First-principles data

crystal, space group, system, method, remark, result, measured
Ti₄Rh₃Zn, P4/mmm, -, DFT-r2SCAN, -, electronic density of states at the Fermi level N(E_F) 0.83 per eV per atom, -
Ga₂Al₅IrO₁₂, P1̄, -, DFT-HSE06, -, computed E_g^SOC 3.20 eV; crystal density 5.50 g cm⁻³; ΔE vs. competing phases 48 meV atom⁻¹, -
K₃SbTe₃, P2₁3, -, DFT-HSE06, -, computed E_g (direct) 2.39 eV; computed E_g^SOC 2.17 eV, -
HgCd2Te3, Cmc21, "interstitial Cd, in the growth that favours it most", r2SCAN+rVV10 with HSE06 band edges, further charges may be stable, formation energy E_f of the defect with charge +1 for a Fermi level at the top of the valence band 0.79 eV, -
rock-salt YN, -, "Hᵢ, in the growth that favours it most", r2SCAN with HSE06 band edges, -, formation energy E_f of the defect with charge +1 for a Fermi level at the top of the valence band 0.03 eV; formation energy E_f of the defect with charge 0 for a Fermi level at the top of the valence band 1.12 eV, -
FeZrTaO₆, P4₂nm, -, r2SCAN+U, -, CBM effective mass 12.00 mₑ, -
PrIr₂Ge₂, P4/nmm, -, DFT-r2SCAN, -, F_vib(50 K) 26 meV atom⁻¹; F_vib(100 K) 22 meV atom⁻¹; F_vib(200 K) 0.0 meV atom⁻¹; F_vib(298 K) -34 meV atom⁻¹; F_vib(600 K) -179 meV atom⁻¹; F_vib(1000 K) -432 meV atom⁻¹, -
AgCu₄(AsO₄)₃, C2/c, -, DFT-r2SCAN, -, energy above hull (E_hull) 0.0 meV atom⁻¹; cohesive energy per atom 4.09 eV per atom; crystal density 5.33 g cm⁻³, -
AgGa(SeO₄)₂, C2/m, -, DFT-r2SCAN, -, Pugh's ratio B/G 1.84; longitudinal sound velocity v_L 4.24 km/s; speed of sound (transverse waves) 2.38 km/s; Debye sound velocity v_D 2.65 km/s; θ_D 333 K; κ_min 0.89 W/(m·K), -
La₂AgSn₂, C2/m, -, DFT-r2SCAN, -, occupation n_5d per La atom 2.1; normalized first moment of the occupied La 5d projected density of states about E_F -1.96 eV; occupation n_4f per La atom 0.1; normalized first moment of the occupied La 4f projected density of states about E_F -1.47 eV; occupation n_4d per Ag atom 9.7; normalized first moment of the occupied Ag 4d projected density of states about E_F -5.25 eV, -
Ba₂PtAu₃Sb₄, P4̄m2, -, r2SCAN+rVV10, -, "plasma energy ħω_p 3.97 eV; Fermi velocity v_F (rms) 6.54 ×10⁵ m/s; ρ_0λ product 21.8 ×10⁻¹⁶ Ω m²; ħω_p,min 2.40 eV; largest principal value of ω_p 4.55 eV; electrical resistivity times electron mean free path (ρ·λ) for transport along the best axis 17.0 ×10⁻¹⁶ Ω m²", -
BaIn5, P6/mmm, -, DFT-r2SCAN, -, energy width ΔE of the hyperbolic window 0.00 eV; mean imaginary dielectric constant ε₂ due to interband transitions at wavelengths of 800 to 2500 nm 55, -
C₈H₁₇NO₈, P1̄, -, r2SCAN+rVV10, -, energy above hull (E_hull) 160 meV atom⁻¹; cohesive energy per atom 4.41 eV per atom; crystal density 1.56 g cm⁻³, -
B2AsP, I-42d, electrons, HSE06 with spin–orbit coupling, -, max. power factor/τ (T = 300 K) 17 ×10¹⁰ W/(m K² s); max. power factor/τ (T = 600 K) 45 ×10¹⁰ W/(m K² s); max. power factor/τ (T = 900 K) 83 ×10¹⁰ W/(m K² s), -
Na₂HfCl₆, R3̄, -, r2SCAN+rVV10, -, occupation n_5d per Hf atom 2.4; occupation n_3p per Cl atom 5.5; DOS-weighted average of E − E_VBM over occupied Cl 3p states -1.33 eV, -
Pd₃Bi, I4/mmm, -, DFT-PBEsol, -, computed VBM–CBM gap 0.00 eV, -
romarchite (SnO), -, "Cl_O, in the growth that favours it most", r2SCAN+rVV10 with HSE06 band edges, further charges may be stable, energy of defect formation with the Fermi level at the gap centre 2.35 eV, -
La₄Zn₂InAl, R3̄m, -, DFT-r2SCAN, -, CIE 1976 lightness 82; a* coordinate in CIELAB color space -3; CIELAB b* 0.00; C*_ab 3, -
B13N2, R-3m, -, DFT-r2SCAN, -, mean Bader basin volume V_Bader of B 6.4 Å^3; mean Bader basin volume V_Bader of N 12.0 Å^3, -
WC-terminated W₂C (110) covered by Re (0001), -, -, r2SCAN+rVV10, -, interface separation energy 5.23 J/m^2; work of adhesion (capped at twice the metal surface energy) 5.23 J/m^2; equilibrium wetting angle θ_eq 50.9 °; interface distance d_int 1.41 angstrom, -
Rb₃SiS₃, C2/m, -, r2SCAN+rVV10, -, volume 29.8 A^3/atom, -
Rb₂Pd(NO₂)₂Cl₂, Cmce, -, DFT-r2SCAN, -, electron DOS mass m_de 6.5 mₑ; effective density of states in the conduction band at 300 K 4.1e+20 cm⁻³; energy of the next conduction band above the lowest one 0.00 eV; hole mass 3.3 mₑ; valence-band density-of-states effective mass 5.7 mₑ; N_v at 300 K 3.4e+20 cm⁻³, -
HgSn3SbP, P21/m, "(100) surface, ending in Hg over Sn and SnSb", r2SCAN+rVV10, -, surface energy 0.52 J/m^2, -
MnFeOsIr₂, I4mm, -, DFT-r2SCAN, -, volume 13.5 A^3/atom, -
SrPdSn₃, I4mm, -, DFT-r2SCAN, "metallic, and in good metals electrons carry most of the heat", electronic thermal conductivity κ_e at 300 K estimated using the Wiedemann-Franz law 31 W/(m·K); Pugh's ratio B/G 3.23; longitudinal sound velocity v_L 3.60 km/s; speed of sound (transverse waves) 1.69 km/s; Debye sound velocity v_D 1.90 km/s; θ_D 190 K; κ_min 0.44 W/(m·K), -
Cu₂CdSiTeS₃ (1 1 1) surface, Cm, -, r2SCAN+rVV10, a learned potential puts a cut that couldn't be used 0.12 J/m² lower, CBM depth below vacuum (semi-local functional) 4.16 eV; surface IE (semilocal DFT) 5.20 eV, -
Mg₂RuSi, P6₃/mmc, -, DFT-r2SCAN, -, energy width ΔE of the hyperbolic window 0.00 eV; mean imaginary dielectric constant ε₂ due to interband transitions at wavelengths of 800 to 2500 nm 12, -
RbNi4(PO4)3, Pnnm, -, r2SCAN+U, -, energy above hull (E_hull) 4 meV atom⁻¹; crystal density 4.19 g cm⁻³, -
YNi2In2, P4/nmm, -, DFT-r2SCAN, -, energy width ΔE of the hyperbolic window 0.00 eV; mean imaginary dielectric constant ε₂ due to interband transitions at wavelengths of 800 to 2500 nm 28, -
AgPt(SO₄)₂, C2/m, -, DFT-r2SCAN, -, spacing between the uppermost valence band and the next one of like spin 0.03 eV, -
B2 YRh, Pm3̄m, -, DFT-PBE, -, heat of formation -0.83 eV per atom, "formation enthalpy = -152 kJ/mol (298 K, high temperature calorimetry)"
NbW₄Mo₃ (0 1 0) surface, Pmmm, W₂Mo₂ termination above NbW₂Mo, DFT-r2SCAN, -, work function 4.65 eV, -